Crystal	Space group	System	Functional	Result
TlSrFe2Cl8	C2/m	-	DFT-r2SCAN	average iron spin moment with its induced spin polarisation included 4.49 μ_B
rhombohedral Bi<sub>6</sub>GeTe<sub>10</sub>	R-3m	V<sub>Te</sub> defect, 6c position, (x, y, z) = (0, 0, 0.18)	DD-RSH-CAM	ε(+2/0) − E<sub>v</sub> 0.29 eV; E<sub>c</sub> − ε(+2/0) 0.47 eV